DFT-r2SCAN gives Ag1 Sc1 Ti1 (space group Cmcm) a Sc-site V$_{zz}$ of -2.28 ×10²¹ V/m², an EFG asymmetry (Sc) of 0.47, an abs(C$_{Q}$) for Sc of 12.1 MHz, a highest Sc NQR frequency of 2.54 MHz, a Ti-site V$_{zz}$ of -2.95 ×10²¹ V/m² and an EFG asymmetry (Ti) of 0.20.

r2SCAN+rVV10 predicts that Ce1 Cs3 Se8 Y3 (space group R$\bar{3}$m) has a Cs-site V$_{zz}$ of -12.8 ×10²¹ V/m², an EFG asymmetry (Cs) of 0.51, an abs(C$_{Q}$) for Cs of 1.06 MHz, a highest Cs NQR frequency of 0.222 MHz, a Ce-site V$_{zz}$ of 5.36 ×10²¹ V/m² and an EFG asymmetry (Ce) of 0.00.

DFT-r2SCAN predicts that As1 C2 Sb1 Ti4 (space group P$\bar{6}$m2) has an As-site V$_{zz}$ of -10.1 ×10²¹ V/m², an EFG asymmetry (As) of 0.00, an abs(C$_{Q}$) for As of 75.6 MHz and a highest As NQR frequency of 37.8 MHz.

DFT-r2SCAN gives Si2 Y3 (space group Immm) a Si-site V$_{zz}$ of -3.43 ×10²¹ V/m².

DFT-r2SCAN gives C1 Ge2 La1 W2 (space group P4/mmm) a Ge-site V$_{zz}$ of 5.84 ×10²¹ V/m², an EFG asymmetry (Ge) of 0.00, an abs(C$_{Q}$) for Ge of 27.7 MHz, a highest Ge NQR frequency of 4.61 MHz, a C-site V$_{zz}$ of 2.67 ×10²¹ V/m² and an EFG asymmetry (C) of 0.00.

DFT-r2SCAN predicts that Cd2 F9 K3 Pd1 (space group P$\bar{3}$m1) has a Cd-site V$_{zz}$ of -0.41 ×10²¹ V/m² and an EFG asymmetry (Cd) of 0.25.

DFT-r2SCAN predicts that La1 Pd3 Y6 (space group Cmc2$_{1}$) has a La-site V$_{zz}$ of -2.99 ×10²¹ V/m², an EFG asymmetry (La) of 0.55, an abs(C$_{Q}$) for La of 14.9 MHz and a highest La NQR frequency of 3.09 MHz.

DFT-r2SCAN gives Pt3 Se2 (space group R32) a Se-site V$_{zz}$ of 3.67 ×10²¹ V/m² and an EFG asymmetry (Se) of 0.00.

DFT-r2SCAN predicts that O9 Sc1 V3 (space group C2/c) has a Sc-site V$_{zz}$ of -0.90 ×10²¹ V/m², an EFG asymmetry (Sc) of 0.50, an abs(C$_{Q}$) for Sc of 4.78 MHz and a highest Sc NQR frequency of 0.998 MHz.

DFT-r2SCAN gives As8 Fe3 Ni1 (space group P2/m) a Ni-site V$_{zz}$ of -2.36 ×10²¹ V/m², an EFG asymmetry (Ni) of 0.62, an abs(C$_{Q}$) for Ni of 9.26 MHz and a highest Ni NQR frequency of 4.91 MHz.

DFT-r2SCAN gives Sb3 Ti5 Zn1 (space group P6$_{3}$/mcm) a Zn-site V$_{zz}$ of -1.88 ×10²¹ V/m², an EFG asymmetry (Zn) of 0.00, an abs(C$_{Q}$) for Zn of 5.56 MHz, a highest Zn NQR frequency of 1.67 MHz, a Sb-site V$_{zz}$ of -6.84 ×10²¹ V/m² and an EFG asymmetry (Sb) of 0.70.

DFT-r2SCAN predicts that Zr2SiAsS2 (space group P-4m2) has a Zr-site V$_{zz}$ of 2.56 ×10²¹ V/m², an EFG asymmetry (Zr) of 0.37, an abs(C$_{Q}$) for Zr of 10.9 MHz, a highest Zr NQR frequency of 3.19 MHz, a Si-site V$_{zz}$ of -6.51 ×10²¹ V/m² and an EFG asymmetry (Si) of 0.00.

r2SCAN+U gives litidionite (KNaCuSi$_{4}$O$_{10}$) a K-site V$_{zz}$ of 2.67 ×10²¹ V/m², an EFG asymmetry (K) of 0.95, an abs(C$_{Q}$) for K of 3.89 MHz, a highest K NQR frequency of 2.21 MHz, a Na-site V$_{zz}$ of -1.51 ×10²¹ V/m² and an EFG asymmetry (Na) of 0.47.

DFT-r2SCAN predicts that Cu2MgCr4S8 (space group R-3m) has a Cu-site V$_{zz}$ of -1.83 ×10²¹ V/m², an EFG asymmetry (Cu) of 0.00, an abs(C$_{Q}$) for Cu of 9.76 MHz, a highest Cu NQR frequency of 4.88 MHz, a Mg-site V$_{zz}$ of -1.49 ×10²¹ V/m² and an EFG asymmetry (Mg) of 0.00.

r2SCAN+U+rVV10 predicts that Cl4 Fr2 Ni1 (space group I4/mmm) has a Fr-site V$_{zz}$ of 3.85 ×10²¹ V/m², an EFG asymmetry (Fr) of 0.00, a Ni-site V$_{zz}$ of -5.73 ×10²¹ V/m², an EFG asymmetry (Ni) of 0.00, an abs(C$_{Q}$) for Ni of 22.4 MHz and a highest Ni NQR frequency of 11.2 MHz.

DFT-r2SCAN gives Li2 O6 Ru1 Te1 (space group Pnn2) a Ru-site V$_{zz}$ of 17.9 ×10²¹ V/m², an EFG asymmetry (Ru) of 0.33, an abs(C$_{Q}$) for Ru of 199 MHz, a highest Ru NQR frequency of 58.5 MHz, a Te-site V$_{zz}$ of 5.18 ×10²¹ V/m² and an EFG asymmetry (Te) of 0.89.